Computed values

Pm-3m NdHg (100)/F-43m ZnSe (100) stack | r2SCAN+rVV10 (remark: this method failed a lab check: work of separation) | separation work 2.09 J/m2
Zr3ZnO in Cmcm | r2SCAN+rVV10 | cell volume per atom 16.8 Å³ per atom
PtYGd in Pnma, #62 | DFT-r2SCAN | mass density 9.61 g/cm3 | E_compound − E_competing phases 5 meV/atom | atomisation energy per atom 5.57 eV per atom | density of states at the Fermi level 0.72 per eV per atom
IrV₂Ti in F-43m, #216 | DFT-r2SCAN | net spin moment with SOC 0.85 μB per formula unit
Sr2CrO5 in C2/m | r2SCAN + spin-orbit coupling (remark: The undoped crystal's own electrons and holes change the coefficient by 10 μV/K or more up to 10¹⁹ per cm³ at 900 K, and the second set's often at heavier doping and lower temperature too. Those values hang on the gap, and on giving electrons and holes the same relaxation time. r2SCAN usually makes a gap too narrow. HSE06 gives these bands a gap of 2.13 eV) | 600 K intrinsic carrier concentration 4.5e+16 per cm³ | 900 K intrinsic carrier concentration 2.4e+18 per cm³
V₃Sr₂O₉ in Cc, #9 | r2SCAN+U and HSE06 (remark: signs depend on the cell's orientation) | piezoelectric modulus d11 0.0 pC/N | piezoelectric modulus d12 0.7 pC/N | piezoelectric modulus d13 -3.2 pC/N | piezoelectric modulus d15 -4.4 pC/N | piezoelectric modulus d24 -0.2 pC/N | piezoelectric modulus d26 0.6 pC/N
diamond cubic Si in Fd-3m, interstitial Au, in the growth that favours it most | r2SCAN with HSE06 band edges | energy of formation for net charge +3 with the electron chemical potential at the VBM 3.01 eV | energy of formation for net charge +2 with the electron chemical potential at the VBM 2.54 eV | energy of formation for net charge +1 with the electron chemical potential at the VBM 2.24 eV | energy of formation for net charge 0 with the electron chemical potential at the VBM 3.14 eV
CoKRbCl₄ in P2₁/m, #11 | r2SCAN+U+rVV10 | Curie–Weiss temperature -4.3 K
Ti₂CO in I4₁/amd, #141 | DFT-r2SCAN | net magnetization 0.00 Bohr magnetons per atom
huntite-type dysprosium aluminoborate | DFT-r2SCAN (remark: signs depend on the cell's orientation) | electronic contribution to the electro-optic coefficient r11 -0.72 pm/V | electronic contribution to the electro-optic coefficient r41 0.00 pm/V
Ga₅InPd in P4/mmm, #123 | DFT-r2SCAN | spectral width of the indefinite-permittivity range 0.00 eV | average interband ε₂ between 800 and 2500 nm 82
Ga₃Lu₅ in P6₃/mcm, #193 | DFT-r2SCAN | heat of formation -0.55 eV per atom